First-principles data

PuS2Br2 (C2/m) | r2SCAN+rVV10 | electron effective mass along a: 28 m_0
HfGa2 (Cmmm) | r2SCAN meta-GGA | imaginary part of the interband dielectric function at 0.5 eV: 51 | imaginary part of the interband dielectric function at 0.75 eV: 36 | imaginary part of the interband dielectric function at 1 eV: 32 | imaginary part of the interband dielectric function at 1.25 eV: 27 | imaginary part of the interband dielectric function at 1.5 eV: 28 | imaginary part of the interband dielectric function at 2 eV: 27
ZrTaNi2 (Amm2) | r2SCAN meta-GGA | ρλ along the worst axis: 18.7 ×10⁻¹⁶ Ω m²
PdRhF6 (R-3) | r2SCAN meta-GGA | band gap pressure coefficient: 16.2 meV/GPa | theoretical volume deformation potential of the band gap aV: -0.85 eV | theoretical slope of the minimum direct gap vs. ln(V/V0): -0.89 eV | d ln M/d ln V: 1.18 | modulus of hydrostatic compression: 52.4 GPa
C18H15Cl3O2 (P-1) | r2SCAN+rVV10 | Cl 3p orbital occupancy per atom: 5.3 | VBM-referenced center of mass of the occupied Cl 3p partial DOS: -1.92 eV
Sr5Ca (Pmmn) | r2SCAN meta-GGA | ρλ along the worst axis: 29.7 ×10⁻¹⁶ Ω m² | degree of spin polarization of the current: 15 %
Sr2Ag4ZnGe3 (P-4m2) | HSE06 hybrid DFT | average volume per atom: 22.0 Å³ per atom
Bi8Te3 (R-3m) | r2SCAN+rVV10 | bulk modulus B0: 35 GPa
CdZn4SeTe4 (Imm2) | HSE06 hybrid DFT | theoretical Eg^dir: 1.910 eV | harmonic mean of the directional hole effective masses: 0.243 m_0
LaSn2Bi (P4/mmm) | r2SCAN+rVV10 | La 5d orbital occupancy per atom: 2.3 | centre of gravity of the occupied La 5d states with respect to the Fermi energy: -2.96 eV | La 4f orbital occupancy per atom: 0.2 | centre of gravity of the occupied La 4f states with respect to the Fermi energy: -1.15 eV | Sn 5s orbital occupancy per atom: 1.6 | centre of gravity of the occupied Sn 5s states with respect to the Fermi energy: -7.01 eV
Ti3O (P312), at 600 K | r2SCAN meta-GGA (remark: metallic, and in good metals electrons carry most of the heat; the lattice part leaves out scattering by electrons, so may be too high) | a-axis κph within one 100 nm crystallite: 5.7 W m-1 K-1 | κL along b in a single 100 nm grain: 5.7 W m-1 K-1 | κL ∥ c (within one 100 nm grain): 6.1 W m-1 K-1
Ca3AlSb3 (Cmce) | r2SCAN+rVV10 | m*h,∥c: 0.58 m_0 | hole mass along the b-axis: 0.73 m_0 | a-axis hole effective mass: 0.78 m_0
BiCuO2 (P21/m) | r2SCAN + SOC (remark: The undoped crystal's own electrons and holes change the coefficient by 10 μV/K or more up to 10¹⁹ per cm³ at 900 K, and the second set's often at heavier doping and lower temperature too. Those values, of which some even have their sign reversed, hang on the gap, and on giving electrons and holes the same relaxation time. r2SCAN usually makes a gap too narrow. HSE06 gives these bands a gap of 1.75 eV) | intrinsic thermopower along the most conductive direction at 600 K: -703 uV/K | intrinsic thermopower along the most conductive direction at 900 K: -501 uV/K | undoped Seebeck coefficient along the second-best conducting direction at 600 K: -257 uV/K | undoped Seebeck coefficient along the second-best conducting direction at 900 K: -205 uV/K | 600 K undoped thermopower along the axis of third-highest σ: -523 uV/K | 900 K undoped thermopower along the axis of third-highest σ: -385 uV/K
Mg2Ag3Au4 (C2/m) | r2SCAN meta-GGA | theoretical Eg^SOC: 0.00 eV
NaHg2Cl5 (P1) | r2SCAN+rVV10 | me* at 23° from the (010) plane normal: 0.38 m_0 | electron m* at 15° relative to [110]: 0.68 m_0 | electron m* at 15° relative to [1−1−1]: 0.87 m_0
KF·2H2O (Pmc21) | r2SCAN and r2SCAN+rVV10 (remark: signs depend on the cell's orientation) | Pockels coefficient r23: 0.70 pm/V | Pockels coefficient r42: 0.48 pm/V | Pockels coefficient r33: -0.42 pm/V | Pockels coefficient r51: -0.27 pm/V | Pockels coefficient r13: -0.18 pm/V
Na5Sm4Si4O16F (I-4) | r2SCAN meta-GGA (remark: 4f levels left out) | energy above the convex hull: 0.0 meV atom⁻¹ | crystal density: 4.85 g/cm3
W5Mo (C2/m) | HSE06 hybrid DFT (remark: doubtful: it includes the strain energy of another functional's geometry) | heat of formation: 0.00 eV per atom
TiSnO4 (Cm) | GW (G0W0@r2SCAN) | theoretical band gap: 3.98 eV
Ni5Sb (Cmmm) | r2SCAN meta-GGA | imaginary part of the interband dielectric function at 0.5 eV: 95 | imaginary part of the interband dielectric function at 0.75 eV: 62 | imaginary part of the interband dielectric function at 1 eV: 41 | imaginary part of the interband dielectric function at 1.25 eV: 35 | imaginary part of the interband dielectric function at 1.5 eV: 29 | imaginary part of the interband dielectric function at 2 eV: 21
Ga2AlCrO6 (R3) | r2SCAN+U | unsigned quadrupole coupling constant (QCC) of Cr: 0.550 MHz | highest nuclear quadrupole resonance frequency of chromium: 0.275 MHz
BaNi10P6 (Cmce) | r2SCAN meta-GGA | nearest-neighbour bond length d(Ni–P): 2.19 Å | nearest-neighbour bond length d(Ba–P): 3.23 Å
TiTa2Se6 (C2/m) | r2SCAN+rVV10 | imaginary part of the interband dielectric function at 3 eV: 3.4 | imaginary part of the interband dielectric function at 5 eV: 9.5
Cr2Fe3Al3 (Immm) | r2SCAN + SOC | magnetocrystalline anisotropy energy per unit volume: 1.21 MJ/m³ | magneto-crystalline anisotropy energy E_MCA: 0.15 meV per magnetic atom